At the r2SCAN+rVV10 level, Pd2O(SO4) (No. 2) shows a unit cell volume of 204.8 Å³ and a number of atoms in the cell of 16.

According to PET-OMat-S (machine-learned potential), layered hexagonal AlN (No. 194) has a unit cell volume (Z = 2) of 39.69 Å³.

According to DFT-HSE06, CoPdZrSi2 (No. 22) has a unit cell volume (Z = 4) of 286.7 Å³.

According to r2SCAN+D4, Hf3TeSe5 (P31m) has a unit cell volume of 242.9 Å³ and a number of atoms in the cell of 9.

According to r2SCAN+rVV10, LiAlO2 (No. 122) has a unit cell volume of 159.7 Å³ and a number of formula units Z of 4.

At the r2SCAN+U level, Ca2ZnWO6 (P21/c) shows a unit cell volume of 233.2 Å³ and a number of formula units Z of 2.

At the DFT-PBE level, Li2PtC2 (No. 164) shows a unit cell volume of 68.11 Å³ and a number of formula units Z of 1.

At the optB88-vdW level, Pb4SSe2Te (No. 12) shows a unit cell volume of 498.7 Å³ and a number of atoms in the cell of 16.

At the DFT-r2SCAN level, Ru3Co (No. 44) shows a unit cell volume of 102.8 Å³, a number of atoms in the cell of 8 and a volume per atom of 12.85 Å³.

At the r2SCAN+rVV10 level, LaTaO4 (No. 57) shows a unit cell volume of 329.3 Å³ and a number of formula units Z of 4.

At the DFT-HSE06 level, Zr2VCo2Cu (No. 12) shows a unit cell volume (Z = 2) of 173.3 Å³ and a volume per atom of 14.44 Å³.

At the Stillinger-Weber (force field) level, Cd2Zn3S4Se (No. 44) shows a unit cell volume of 445.3 Å³, a number of formula units Z of 2 and a volume per atom of 22.26 Å³.